| Compound | Symmetry | Method | Volume of the conventional unit cell (Z = 1) [Å³] |
|---|---|---|---|
| Nb6IrPt | Pm-3, #200 | DFT (LDA) | 131.7 |